Simulation summary

Al₃Ru₄Nb (I4/mmm, no. 139) was studied in HSE06 hybrid DFT (remark: doubtful: it includes the strain energy of another functional's geometry), where its energy difference ΔE with respect to the P4/mmm ordered configuration equals 18.53 meV/atom.